Calculated properties

Formula & Space group & Functional & Remark & Result \\
\hline
amorphous C83H17 at 3.081 g/cm³ & - & r2SCAN+rVV10 & a learned potential made the glass & Young's modulus of elasticity 727 GPa; CN_avg 3.79; average bond distance 1.509 Å; formation energy E$_{f}$ 0.473 eV atom⁻¹; calculated pressure 26 GPa \\
amorphous C87B13 at 2.632 g/cm³ & - & r2SCAN+rVV10 & a learned potential made the glass & Young's modulus of elasticity 403.653 GPa; CN_avg 3.408; average bond distance 1.513 Å; formation energy E$_{f}$ 0.549 eV atom⁻¹; calculated pressure 4.106 GPa \\
Mg$_{2}$LaBa & P4/mmm, tetragonal & r2SCAN & - & Young's modulus of elasticity 34.0 GPa; Poisson's ratio (μ) 0.25; ρ 3.69 g/cc; bulk modulus −V(∂P/∂V) 22.6 GPa \\
glassy B$_{67}$N$_{33}$ (mass density 2.157 g cm⁻³) & - & r2SCAN+rVV10 & a learned potential made the glass & Young's modulus of elasticity 234.799 GPa; CN_avg 3.892; average bond distance 1.620 Å; formation energy E$_{f}$ -0.483 eV atom⁻¹; calculated pressure -3.000 GPa \\
glassy Si$_{58}$N$_{33}$O$_{9}$ (mass density 2.595 g cm⁻³) & - & r2SCAN+rVV10 & a learned potential made the glass & Young's modulus of elasticity 155 GPa; CN_avg 3.45; average bond distance 1.937 Å; formation energy E$_{f}$ -0.860 eV atom⁻¹; calculated pressure -2.0 GPa \\